When TlPd5As [P4/mmm, No. 123] is calculated with DFT-r2SCAN, the mean vibrational wavenumber of the Pd sublattice is 127 cm-1, the mean vibrational wavenumber of the Tl sublattice is 91 cm-1 and the mean vibrational wavenumber of the As sublattice is 188 cm-1.
We ran DFT-r2SCAN on Sr2Ca2P2O [I4/mmm] and found that its mean vibrational wavenumber of the Sr sublattice is 106 cm-1, its mean vibrational wavenumber of the Ca sublattice is 205 cm-1, its mean vibrational wavenumber of the P sublattice is 200 cm-1 and its mean vibrational wavenumber of the O sublattice is 355 cm-1.
When C4H6ClLiN2 [Pca21, No. 29] is calculated with r2SCAN+rVV10, the mean vibrational wavenumber of the Li sublattice is 383 cm-1, the mean vibrational wavenumber of the C sublattice is 738 cm-1, the mean vibrational wavenumber of the N sublattice is 525 cm-1, the mean vibrational wavenumber of the H sublattice is 1594 cm-1 and the mean vibrational wavenumber of the Cl sublattice is 124 cm-1.
When CaScB2O6 [R-3, No. 148] is calculated with DFT-r2SCAN, the mean vibrational wavenumber of the Ca sublattice is 182 cm-1, the mean vibrational wavenumber of the Sc sublattice is 200 cm-1, the mean vibrational wavenumber of the B sublattice is 811 cm-1 and the mean vibrational wavenumber of the O sublattice is 446 cm-1.
When CoK4O4 [P42/nmc, No. 137] is calculated with r2SCAN+U, the mean vibrational wavenumber of the K sublattice is 134 cm-1, the mean vibrational wavenumber of the Co sublattice is 287 cm-1 and the mean vibrational wavenumber of the O sublattice is 336 cm-1.
We ran r2SCAN+rVV10 on ThBaBr6 [Pmma, No. 51] and found that its mean vibrational wavenumber of the Ba sublattice is 86 cm-1, its mean vibrational wavenumber of the Th sublattice is 88 cm-1 and its mean vibrational wavenumber of the Br sublattice is 108 cm-1.
When barium nickel tantalate [P-3m1, No. 164] is calculated with r2SCAN+U, the mean vibrational wavenumber of the Ba sublattice is 112 cm-1, the mean vibrational wavenumber of the Ni sublattice is 202 cm-1, the mean vibrational wavenumber of the Ta sublattice is 184 cm-1 and the mean vibrational wavenumber of the O sublattice is 408 cm-1.
We ran DFT-r2SCAN on MgBa3Ge2 [Ibam, No. 72] and found that its mean vibrational wavenumber of the Ba sublattice is 73 cm-1, its mean vibrational wavenumber of the Mg sublattice is 186 cm-1 and its mean vibrational wavenumber of the Ge sublattice is 112 cm-1.
We ran r2SCAN+rVV10 on In6Se3S2 [R-3m] and found that its mean vibrational wavenumber of the In sublattice is 83 cm-1, its mean vibrational wavenumber of the Se sublattice is 121 cm-1 and its mean vibrational wavenumber of the S sublattice is 164 cm-1.
When Pd3TlO4 [Fm-3m, No. 225] is calculated with DFT-r2SCAN, the mean vibrational wavenumber of the Tl sublattice is 73 cm-1, the mean vibrational wavenumber of the Pd sublattice is 200 cm-1 and the mean vibrational wavenumber of the O sublattice is 505 cm-1.
We ran DFT-r2SCAN on Ba7RhB6O18 [R-3, No. 148] and found that its mean vibrational wavenumber of the Ba sublattice is 100 cm-1, its mean vibrational wavenumber of the Rh sublattice is 248 cm-1, its mean vibrational wavenumber of the B sublattice is 869 cm-1 and its mean vibrational wavenumber of the O sublattice is 449 cm-1.
We ran r2SCAN+U on double perovskite RuNiLa2O6 and found that its mean vibrational wavenumber of the La sublattice is 125 cm-1, its mean vibrational wavenumber of the Ni sublattice is 222 cm-1, its mean vibrational wavenumber of the Ru sublattice is 250 cm-1 and its mean vibrational wavenumber of the O sublattice is 381 cm-1.
When Ni4Nb4Si7 [I4/mmm, No. 139] is calculated with DFT-r2SCAN, the mean vibrational wavenumber of the Nb sublattice is 188 cm-1, the mean vibrational wavenumber of the Ni sublattice is 214 cm-1 and the mean vibrational wavenumber of the Si sublattice is 319 cm-1.
We ran DFT-r2SCAN on Ru3Ca2O8 [C2/m, No. 12] and found that its mean vibrational wavenumber of the Ca sublattice is 220 cm-1, its mean vibrational wavenumber of the Ru sublattice is 235 cm-1 and its mean vibrational wavenumber of the O sublattice is 439 cm-1.
When strontium zinc oxysulfide [P63mc, No. 186] is calculated with DFT-r2SCAN, the mean vibrational wavenumber of the Sr sublattice is 136 cm-1, the mean vibrational wavenumber of the Zn sublattice is 152 cm-1, the mean vibrational wavenumber of the O sublattice is 396 cm-1 and the mean vibrational wavenumber of the S sublattice is 230 cm-1.
We ran DFT-r2SCAN on Fe3Sc2Si [P63/mmc, No. 194] and found that its mean vibrational wavenumber of the Sc sublattice is 210 cm-1, its mean vibrational wavenumber of the Fe sublattice is 214 cm-1 and its mean vibrational wavenumber of the Si sublattice is 283 cm-1.
We ran DFT-r2SCAN on strontium nitride hydride [R-3m, No. 166] and found that its mean vibrational wavenumber of the Sr sublattice is 130 cm-1, its mean vibrational wavenumber of the N sublattice is 329 cm-1 and its mean vibrational wavenumber of the H sublattice is 612 cm-1.